First-principles data

formula  symmetry  method  result
LiCu2H6  P321, No. 150  PBEsol  unit cell volume (9 atoms) 62.32 Å³
K4ScCr2F12  Fdd2, No. 43  r2SCAN+U  unit cell volume (Z = 8) 2277 Å³; volume per atom 14.98 Å³
BiSbTe3  R-3m, No. 166  PBE+D3(BJ)  unit cell volume (hexagonal axes) 975.6 Å³; number of formula units Z 6
TiN  -  GFN1-xTB (tight binding)  unit cell volume 73.50 Å³; number of atoms in the cell 8; volume per atom 9.187 Å³
MgY2Al  Immm, No. 71  r2SCAN  unit cell volume 200.0 Å³; number of formula units Z 2
NbSn2S6  R-3, No. 148  rVV10  unit cell volume (hexagonal axes) 624.5 Å³; number of atoms in the cell 27
TaIr  Cmcm, No. 63  optB88-vdW  unit cell volume 132.6 Å³; number of formula units Z 4; volume per atom 16.58 Å³
Cs3Bi2Cu3O6  R-3m, No. 166  HSE06  unit cell volume (hexagonal axes, Z = 3) 1026 Å³